First-principles data

When La2CoAlO6 (R-3) (at 300 K) is calculated with r2SCAN+U, the phonon frequency below which 50% of the heat is carried for a grain size of 100 nm is 134 cm-1 and the phonon frequency below which 90% of the heat is carried for a grain size of 100 nm is 380 cm-1. We ran r2SCAN meta-GGA on ScAgZn4 (#191) (remark: metallic, and in good metals electrons carry most of the heat) and found that its Pugh's ductility index (B/G) is 2.16, its longitudinal wave speed cL is 4.55 km s⁻¹, its speed of sound (transverse waves) is 2.43 km s⁻¹, its mean sound speed is 2.72 km s⁻¹, its ΘD is 321 K and its lower limit of lattice thermal conductivity is 0.82 W/(m·K). We ran HSE06 hybrid DFT on Y2BiO2 (#139) (+3.6% axial strain in the [100] direction) and found that its theoretical bandgap energy is 0.0 eV. Experimentally, unstrained Y2BiO2 (I4/mmm) has a band gap of 0 eV (a metal, no gap). When MnPt6Au (P4/mmm) is calculated with r2SCAN+SOC, the magnetic anisotropy constant K is -0.75 MJ/m³ and the MAE is -0.58 meV per magnetic atom. We ran r2SCAN+SOC on electron carriers in BiMg2O2(AsO4) (#63) and found that its S (300 K, doping 1e+18 cm⁻³) is -600 μV K⁻¹, its S (300 K, doping 1e+19 cm⁻³) is -402 μV K⁻¹, its S (300 K, doping 1e+20 cm⁻³) is -206 μV K⁻¹ and its S (300 K, doping 1e+21 cm⁻³) is -43 μV K⁻¹. When Ta2GaC (#166) is calculated with r2SCAN meta-GGA, the density of states within about 0.2 eV of the Fermi energy is 0.441 states/eV per atom and the average vF is 5.370 10⁵ m/s. When RbTiTe2 (C2/c) is calculated with r2SCAN meta-GGA (remark: the magnetic order is undecided), the magnetic moment per atom is 0.2 μB/atom. When MnFe2 (#63) (+1.2% isotropic strain within the (100) plane) is calculated with DFT (PBEsol), the density of states within about 0.2 eV of the Fermi energy is 1.202 states/eV per atom, the strain-induced change in total energy is 5.782 meV per atom and the mean in-plane stress (negative in compression) is 7.517 GPa. We ran r2SCAN meta-GGA on KY(TeO3)2 (Pnma) and found that its electric field gradient Vzz at K is 1.36 ×10²¹ V/m², its asymmetry parameter η of the K EFG tensor is 0.32, its magnitude of CQ(K) is 1.98 MHz, its highest nuclear quadrupole resonance frequency of potassium is 1.01 MHz, its electric field gradient Vzz at Y is 1.36 ×10²¹ V/m² and its asymmetry parameter η of the Y EFG tensor is 0.35. When Ca2Rh3PdSb4 (#115) is calculated with r2SCAN meta-GGA, the Drude plasma energy ħΩ_p is 4.24 eV, the rms electron group velocity at EF is 5.32 ×10⁵ m/s, the interconnect figure of merit ρλ is 15.5 ×10⁻¹⁶ Ω m², the lowest Drude plasma frequency is 2.99 eV, the plasma frequency along the direction where it is highest is 4.74 eV and the resistivity–mean free path product along the best axis is 12.1 ×10⁻¹⁶ Ω m². When Ba2LaTaO6 (#12) (-2% isotropic strain within the (001) plane) is calculated with DFT (PBEsol) (remark: without LO-TO splitting), the highest Γ-point phonon frequency is 782 cm-1. We ran r2SCAN meta-GGA on the (010) face of AgNi(SO4)2 (#2) (outermost layer O (out of SO), subsurface S (out of SO) and O, from the bulk band edges) and found that its surface ionization potential is 8.6 eV. We ran DFT-LDA on KNaGa2Si2 (#99) and found that its E_f is -0.1 eV/atom. We ran MACE-MPA-0 (machine-learned potential) on MoCo2 (#63) and found that its min. optical phonon freq. at Γ (imag. as negative) is 96.74 cm-1. When Rb3SnSb3 (#8) is calculated with HSE06 hybrid DFT, the theoretical bandgap energy is 0.2 eV. When Ta14NbRh (#65) is calculated with r2SCAN+DMFT at 600 K with a fixed double counting, the relative DMFT spectral weight of the magnetic ions at the poorer gap edge (taken as 0 for no gap or a gap set by a wide band) is 0.00 %.